WV3N4 [P3m1]
functional: r2SCAN meta-GGA
resistivity from phonons at 300 K (along c): 136.2 μΩ cm
electron-phonon coupling constant λ: 0.901

Ni2CuIn3 [Cmmm]
functional: DFT (PBEsol)
calculated band gap: 0.00 eV

Y2CoRuZn [Imm2]
functional: r2SCAN meta-GGA
states at the Fermi level: 0.66 per eV per atom

BePb3STe3 [R3m]
functional: r2SCAN meta-GGA
calculated band gap: 0.84 eV

Ba3SrZn2W2O12 [R3m], Sr vacancy
functional: r²SCAN with HSE06 band edges
remark: further charges may be stable
zero phonon line (electron capture at charge +2): 3.30 eV

Fr2RuBr6 [Fm-3m]
functional: r²SCAN+rVV10
electron density of states mass: 9.4 m_e
effective density of conduction states at 300 K: 7.2e+20 per cm³
distance to the next conduction band of its spin: 0.00 eV
distance to the conduction bottom of the other spin: 0.82 eV
hole mass: 9.7 m_e
hole density of states mass: 12 m_e

Ge3F8 [P21/c], F vacancy, 4e (0.33, 0.19, 0.04)
functional: r²SCAN+rVV10 with HSE06 band edges
transition level above valence band (+1/-1): 2.79 eV
transition level below conduction band (+1/-1): 3.09 eV

CuPdO2 [Pmmm]
functional: r2SCAN meta-GGA
shear modulus: 29 GPa
Young's modulus: 83 GPa